Crystal; Space group; Functional; net spin moment [μ_B/atom]
CsF3; R-3m, No. 166; r2SCANh; 0.00